First-principles data

crystal  symmetry  functional  formation energy [eV/atom]
InAlPAs  Pmn21  DFT-PBEsol  -0.3
tetragonal TiNi<sub>2</sub>Cu  I-4m2, #119  DFT-r2SCAN  -0.3
tetragonal InIrS<sub>3</sub>  I4<sub>1</sub>/amd, #141  r2SCAN+rVV10  -0.6
tetragonal Rh<sub>2</sub>AgGa<sub>2</sub>  P4/mbm, #127  DFT-r2SCAN  -0.5